First-principles data

## KNaTlPO4 [I-4]
SCAN results
remark: doubtful: it includes the strain energy of another functional's geometry
mixing enthalpy with respect to I-42m Na2TlPO4 and I-42m K2TlPO4: -8.524 meV atom⁻¹